Simulation summary

DFT-PBE gives Nd2RuAl3 [R-3m] a cell volume (hexagonal axes) of 367.6 Å³ and a number of atoms in the cell of 18.
DFT (LDA) gives Ti2Nb2W2Zn [I4mm] a cell volume of 218.0 Å³, a number of atoms in the cell of 14 and a volume per atom of 15.57 Å³.
PBE+D3 predicts that Ba3Sr2Ti5O15 [C2/m] has a cell volume of 621.0 Å³ and a number of formula units Z of 2.
MACE-MPA-0 (machine-learned potential) predicts that CdZnO2 [P4/mmm] has a cell volume of 48.23 Å³ and a number of formula units Z of 1.
PET-OMATPES (a learned potential that was trained on r²SCAN), at its own relaxed structure and not DFT's predicts that NaCl-type ThN has a cell volume (8 atoms) of 138.2 Å³ and a volume per atom of 17.27 Å³.
rMS-RPBEl gives Sc4RuCo3 [P4/mmm] a cell volume of 124.9 Å³, a number of formula units Z of 1 and a volume per atom of 15.61 Å³.
DFT (r2SCAN) gives CrP2 [Pnnm] a cell volume (Z = 2) of 90.66 Å³.
DFT (r2SCAN) predicts that Ca7Pt2Ag2 [Imm2] has a cell volume (Z = 2) of 616.0 Å³ and a volume per atom of 28.00 Å³.
r²SCAN+rVV10 gives wakefieldite (YVO4) a cell volume (24 atoms) of 316.6 Å³.
DFT (r2SCAN) gives CsKFe2O4 [P2221] a cell volume (16 atoms) of 272.8 Å³.
DFT (r2SCAN) predicts that Ruddlesden-Popper Sr2FeO4 has a cell volume (Z = 2) of 182.1 Å³ and a volume per atom of 13.01 Å³.
PET-MAD-S 1.6 (machine-learned potential) predicts that CsCl-type IrAl has a cell volume of 26.94 Å³ and a number of atoms in the cell of 2.
DFT (r2SCAN) gives KCN [R3m] a cell volume (hexagonal axes) of 173.0 Å³ and a number of atoms in the cell of 9.
PET-OMat-S (machine-learned potential) predicts that AuCo2Sn2 [Pmma] has a cell volume of 168.0 Å³, a number of formula units Z of 2 and a volume per atom of 16.80 Å³.
SevenNet-0 (machine-learned potential) gives Sc3Zn2Cd [P4/mmm] a cell volume of 120.1 Å³ and a number of formula units Z of 1.
r²SCANh predicts that LiAgB2S4 [I-4] has a cell volume of 246.7 Å³ and a number of formula units Z of 2.
DFT (r2SCAN) predicts that AgBGeO4 [I-4] has a cell volume of 167.6 Å³ and a number of atoms in the cell of 14.
DFT (r2SCAN) predicts that Be4BPS4 [R3m] has a cell volume (hexagonal axes) of 415.5 Å³ and a number of formula units Z of 3.
DFT-PBEsol gives Ba2GeO4 [Ama2] a cell volume (28 atoms) of 491.9 Å³.
r²SCAN+U gives TlPb2Mg2V3O12 [I4_1/acd] a cell volume (Z = 8) of 2166 Å³.
DFT-PBEsol predicts that Sn3PbSe4 [Pm-3m] has a cell volume (Z = 1) of 214.1 Å³ and a volume per atom of 26.76 Å³.
EAM (force field) gives TaMo3 [Pm-3m] a cell volume of 69.22 Å³, a number of atoms in the cell of 4 and a volume per atom of 17.31 Å³.
SevenNet-0 (machine-learned potential) gives Ba4N2ClI [C2/m] a cell volume of 488.1 Å³, a number of formula units Z of 2 and a volume per atom of 30.50 Å³.
DFT (r2SCAN) predicts that LiMg2OsH7 [P63/mmc] has a cell volume (Z = 2) of 203.7 Å³.